DFT results

SrPdGe3 in Fmm2
functional: SCAN+rVV10
unit cell volume: 402.2 Å³
number of atoms in the cell: 20